formula, space group, case, theory, remark, result
monoclinic HfO2, -, defect pair of a Ta-for-Hf substitution and an Y-for-Hf substitution (Ta_Hf–Y_Hf), HSE06, the host may rearrange around Y_Hf(+1), "binding energy (Fermi level at the host's own trapped hole's level, energy released on pairing) -0.02 eV"
wurtzite AlN, P63mc, Ca on Al's site next to a vacancy of Al, HSE06, Ca_Al–v_Al(-4) may not be converged; Ca_Al–v_Al can rearrange into a lower defect; v_Al can rearrange into a lower defect, "binding energy (Ca_Al (q = -1) + V_Al (q = -3) -> (Ca_Al–V_Al) (q = -4), energy released on pairing) -0.68 eV"
sinoite (Si2N2O), -, defect pair of a F-for-O substitution and the N vacancy (F_O–V_N), r2SCAN, F_O–v_N can rearrange into a lower defect; v_N can rearrange into a lower defect, "binding energy (F_O (q = +1) + V_N (q = +1) -> (F_O–V_N) (q = +2), energy released on pairing) -0.60 eV; binding energy (F_O (q = -1) + V_N (q = -1) -> (F_O–V_N) (q = -2), energy released on pairing) 0.05 eV"
α-Al2O3, R-3c, N on O's site next to a vacancy of Al, r2SCAN, N_O–v_Al(-4) may not be converged; N_O–v_Al can rearrange into a lower defect; v_Al can rearrange into a lower defect, "binding energy (N_O (q = -1) + V_Al (q = -3) -> (N_O–V_Al) (q = -4), energy released on pairing) -1.21 eV"
zinc-blende GaP, F-43m, defect pair of an O-for-P substitution and a S-for-P substitution (O_P–S_P), HSE06, -, "binding energy (Fermi energy at the valence band edge, energy released on pairing) -0.20 eV"
rutile TiO2, P42/mnm, defect pair of a F-for-O substitution and a F-for-O substitution (F_O–F_O), HSE06, sensitive to the host's soft mode, "binding energy (Fermi level at the host's own trapped hole's level, energy released on pairing) 0.07 eV; binding energy (Fermi energy at mid-gap, energy released on pairing) 0.07 eV; binding energy (Fermi level at the host's own trapped electron's level, energy released on pairing) 0.03 eV; binding energy (neutral pair from neutral constituents, energy released on pairing) 0.03 eV"
diamond-cubic Ge, -, defect pair of a vacancy and an O interstitial defect (V_Ge–O_i), r2SCAN, -, "binding energy (V_Ge (q = 0) + O_i (q = 0) -> (V_Ge–O_i) (q = 0), energy released on pairing) 1.21 eV; binding energy (V_Ge (q = -1) + O_i (q = 0) -> (V_Ge–O_i) (q = -1), energy released on pairing) 1.19 eV; binding energy (V_Ge (q = -2) + O_i (q = 0) -> (V_Ge–O_i) (q = -2), energy released on pairing) 1.03 eV"
alpha-quartz GeO2, -, defect pair of a Si-for-Ge substitution and the O vacancy (Si_Ge–V_O), PBE0, Si_Ge–v_O(+2) may not be converged, "binding energy (Si_Ge (q = 0) + V_O (q = +2) -> (Si_Ge–V_O) (q = +2), energy released on pairing) -0.10 eV"
baddeleyite (ZrO2), -, defect pair of a F-for-O substitution and a Mg-for-Zr substitution (F_O–Mg_Zr), HSE06, -, "binding energy (F_O (q = +1) + Mg_Zr (q = -2) -> (F_O–Mg_Zr) (q = -1), energy released on pairing) 0.90 eV"
2H-WSe2, P63/mmc, Cl on Se's site next to Re on W's site, HSE06, the donor level of Re_W is probably too deep, "binding energy (Fermi energy at the valence band edge, energy released on pairing) -0.66 eV; binding energy (Fermi energy at mid-gap, energy released on pairing) -0.15 eV; binding energy (Fermi energy at the conduction band edge, energy released on pairing) 0.70 eV; binding energy (neutral pair from neutral constituents, energy released on pairing) 0.74 eV"
zircon-type HfSiO4, -, defect pair of Si on the Hf site and a Ti-for-Hf substitution (Si_Hf–Ti_Hf), HSE06, -, "binding energy (Si_Hf (q = +1) + Ti_Hf (q = 0) -> (Si_Hf–Ti_Hf) (q = +1), energy released on pairing) 0.37 eV; binding energy (Si_Hf (q = 0) + Ti_Hf (q = 0) -> (Si_Hf–Ti_Hf) (q = 0), energy released on pairing) 0.29 eV; binding energy (Si_Hf (q = 0) + Ti_Hf (q = -1) -> (Si_Hf–Ti_Hf) (q = -1), energy released on pairing) 0.44 eV; binding energy (Si_Hf (q = -1) + Ti_Hf (q = -1) -> (Si_Hf–Ti_Hf) (q = -2), energy released on pairing) 0.16 eV; binding energy (Si_Hf (q = -2) + Ti_Hf (q = -1) -> (Si_Hf–Ti_Hf) (q = -3), energy released on pairing) -0.30 eV"
rhombohedral LaAlO3, R-3c, defect pair of a Sr-for-La substitution and the Al vacancy (Sr_La–V_Al), HSE06, the host may rearrange around Sr_La–v_Al(0); a level of Sr_La–v_Al may be missing, "binding energy (neutral pair from neutral constituents, energy released on pairing) 1.49 eV"
α-quartz SiO2, -, defect pair of a Hf-for-Si substitution and a H interstitial defect (Hf_Si–H_i), HSE06, -, "binding energy (Fermi energy at the valence band edge, energy released on pairing) 0.27 eV; binding energy (Fermi energy at mid-gap, energy released on pairing) 0.27 eV; binding energy (Fermi energy at the conduction band edge, energy released on pairing) 0.78 eV; binding energy (neutral pair from neutral constituents, energy released on pairing) 0.14 eV"
4H-SiC, -, defect pair of an Al-for-Si substitution and a B-for-Si substitution (Al_Si–B_Si), HSE06, -, "binding energy (Fermi energy at the valence band edge, energy released on pairing) 0.43 eV; binding energy (Fermi energy at mid-gap, energy released on pairing) -0.48 eV; binding energy (Fermi energy at the conduction band edge, energy released on pairing) -0.48 eV; binding energy (neutral pair from neutral constituents, energy released on pairing) 0.43 eV"
cubic Sc2O3, Ia-3, defect pair of a N-for-O substitution and a Si-for-Sc substitution (N_O–Si_Sc), PBE0, -, "binding energy (N_O (q = -1) + Si_Sc (q = -1) -> (N_O–Si_Sc) (q = -2), energy released on pairing) 0.49 eV"
InGaZnO4, P2/m, "Sn on Ga's site next to W on In's site, an ordered alloy", HSE06, Sn_Ga–W_In(+2) can rearrange into a lower defect, "binding energy (Sn_Ga (q = +1) + W_In (q = +1) -> (Sn_Ga–W_In) (q = +2), energy released on pairing) -0.28 eV"
beta-Si3N4, -, defect pair of a Hf-for-Si substitution and a P-for-Si substitution (Hf_Si–P_Si), PBE0, some electrons of Hf_Si(-2) may be the host's own, "binding energy (Hf_Si (q = -2) + P_Si (q = -1) -> (Hf_Si–P_Si) (q = -3), energy released on pairing) 1.36 eV"
monoclinic Ga2O3, -, defect pair of a Ti-for-Ga substitution and a Zn-for-Ga substitution (Ti_Ga–Zn_Ga), PBE0, -, "binding energy (Ti_Ga (q = +1) + Zn_Ga (q = +1) -> (Ti_Ga–Zn_Ga) (q = +2), energy released on pairing) -0.12 eV; binding energy (Ti_Ga (q = +1) + Zn_Ga (q = 0) -> (Ti_Ga–Zn_Ga) (q = +1), energy released on pairing) 0.24 eV; binding energy (Ti_Ga (q = +1) + Zn_Ga (q = -1) -> (Ti_Ga–Zn_Ga) (q = 0), energy released on pairing) 0.62 eV; binding energy (Ti_Ga (q = 0) + Zn_Ga (q = -1) -> (Ti_Ga–Zn_Ga) (q = -1), energy released on pairing) 0.06 eV"
diamond cubic Si, Fd-3m, defect pair of substitutional As and a F interstitial defect (As_Si–F_i), HSE06, -, "binding energy (Fermi energy at the valence band edge, energy released on pairing) -0.33 eV; binding energy (Fermi energy at mid-gap, energy released on pairing) 0.30 eV; binding energy (Fermi energy at the conduction band edge, energy released on pairing) 0.76 eV; binding energy (neutral pair from neutral constituents, energy released on pairing) 1.44 eV"
wurtzite BeO, P63mc, B on Be's site next to a vacancy of O, HSE06, B_Be–v_O can rearrange into a lower defect, "binding energy (B_Be (q = +1) + V_O (q = +2) -> (B_Be–V_O) (q = +3), energy released on pairing) -1.23 eV; binding energy (B_Be (q = +1) + V_O (q = 0) -> (B_Be–V_O) (q = +1), energy released on pairing) 0.12 eV; binding energy (B_Be (q = -1) + V_O (q = 0) -> (B_Be–V_O) (q = -1), energy released on pairing) 1.41 eV"
zinc-blende GaAs, F-43m, defect pair of a Te-for-As substitution and a Zn-for-Ga substitution (Te_As–Zn_Ga), HSE06, -, "binding energy (Te_As (q = +1) + Zn_Ga (q = -1) -> (Te_As–Zn_Ga) (q = 0), energy released on pairing) 0.47 eV"
ZrSiO4, I41/amd, defect pair of a F-for-O substitution and a P-for-Si substitution (F_O–P_Si), HSE06, -, "binding energy (F_O (q = +1) + P_Si (q = +1) -> (F_O–P_Si) (q = +2), energy released on pairing) -1.16 eV"
bixbyite In2O3, -, defect pair of a W-for-In substitution and a Zn-for-In substitution (W_In–Zn_In), PBE0, -, "binding energy (W_In (q = +3) + Zn_In (q = -1) -> (W_In–Zn_In) (q = +2), energy released on pairing) 1.47 eV"
hexagonal La2O3, -, defect pair of a Ge-for-La substitution and a Zr-for-La substitution (Ge_La–Zr_La), r2SCAN, Ge_La–Zr_La(0) has rearranged away from the named sites; the host may rearrange around Ge_La–Zr_La(0), "binding energy (Ge_La (q = -1) + Zr_La (q = +1) -> (Ge_La–Zr_La) (q = 0), energy released on pairing) 0.50 eV"